Computed values

* MnSc2S4 in C2/m, absolute temperature 300 K: DFT (r2SCAN) phonon thermal conductivity in the a direction inside one 100 nm grain 1.7 W m-1 K-1, lattice thermal conductivity κL of an individual 100 nm crystallite along the b axis 3.7 W m-1 K-1, c-axis κph within one 100 nm crystallite 2.4 W m-1 K-1
* In4GaP2Sb3 in R3m, -1% (0001) biaxial strain: DFT (r2SCAN) a-axis length 4.347 Å, c 54.23 Å, theoretical density 5.367 g/cm³, mean nearest-neighbor separation 2.615 Å, shortest center-to-vertex distance in the Sb coordination polyhedron 2.663 Å, longest Sb–neighbour distance in the first coordination sphere 2.831 Å
* Rb3TlCl4 in I4/mmm: TASK calculated VBM–CBM gap 5.85 eV
* I4/mmm In(101)/Pm-3m SrTl(100), fit 4: r²SCAN+rVV10 interfacial work of separation 1.33 J/m2, d_min (film–substrate) 3.35 Å, ΔΦ (In relative to SrTl) 1.32 eV
* Zn3HgW2O8 in P1: DFT (r2SCAN) calculated VBM–CBM gap 1.53 eV
* O3-NaRhO2 in R-3m: DFT (r2SCAN) B/G 1.78, longitudinal sound velocity 6.22 km/s, shear wave velocity 3.53 km/s, vm 3.92 km/s, θ_Debye 529 K, amorphous limit of the lattice thermal conductivity 1.5 W m-1 K-1
* Sr2Al2TiGeO6(BO3)2 in R-3, temperature: 300: hybrid DFT (HSE06) Γ_4ph/Γ_total of heat-carrying modes (300 K, BTE, HSE06) 10.5 %, Λ50 at 300 K (phonon BTE, HSE06) 12.4 nm
* Ti4Pd2Si3Ge in Amm2: DFT (PBEsol) heat of formation -0.82 eV per atom
* wurtzite-derived Zn3MoN4: DD-RSH-CAM with spin-orbit coupling calculated VBM–CBM gap 3.75 eV
* V4O5F7 in P1: r²SCAN+U energy above the convex hull 3 meV atom⁻¹, theoretical density 3.51 g/cm³
* MgZr2C (0001) surface in P6_3/mmc, terminated by Mg over Zr: DFT (r2SCAN) work function Φ 3.89 eV
* HfNbTaTiC4 in P-1, -1.6% (100) biaxial strain: HSE12 calculated VBM–CBM gap 0.00 eV